DFT results

We ran PBEsol on HfNbTi₂O₈ (Cmmm, orthorhombic) and found that its cell volume (Z = 2) is 269.5 Å³ and its volume per atom is 11.23 Å³. When alpha-BaCu₂S₂ is calculated with HSE06, the cell volume V (20 atoms) is 391.0 Å³ and the volume per atom is 19.55 Å³. When α-beryllium oxide is calculated with r2SCAN+rVV10, the unit cell volume (4 atoms) is 27.28 Å³. We ran SevenNet-l3i5+D3(BJ) (machine-learned potential) on Cs₃InF₆ (I4/mmm, tetragonal) and found that its volume of the conventional unit cell is 483.3 Å³ and its number of formula units Z is 2. When HfZrGa (P6₃/mmc, hexagonal) is calculated with PET-OMat-S (machine-learned potential), the conventional cell volume is 119.1 Å³ and the number of atoms in the cell is 6. When TaPtCu₄ (F4̄3m, cubic) is calculated with r2SCAN+rVV10, the conventional cell volume is 302.9 Å³ and the number of formula units Z is 4. When Hg₂TiSe₂S₂ (Fmm2, orthorhombic) is calculated with PET-OMat-S (machine-learned potential), the volume of the conventional unit cell is 795.5 Å³, the number of atoms in the cell is 28 and the volume per atom is 28.41 Å³. We ran r2SCAN on Ba2IrCu (R3m) and found that its cell volume V (hexagonal axes) is 424.6 Å³ and its number of atoms in the cell is 12. We ran PBEsol on cesium niobate (R3m, rhombohedral) and found that its unit cell volume (hexagonal axes, Z = 3) is 222.0 Å³. We ran LDA on Zr₃In₂Zn (P4/mmm, tetragonal) and found that its volume of the unit cell is 117.2 Å³ and its number of formula units Z is 1. We ran r2SCAN+rVV10 on MgZn₂TeSe₂ (Cmc2₁, orthorhombic) and found that its unit cell volume (Z = 4) is 613.7 Å³. When C₆N₆O₃ (P2₁, monoclinic) is calculated with rVV10, the unit cell volume (30 atoms) is 380.1 Å³ and the volume per atom is 12.67 Å³.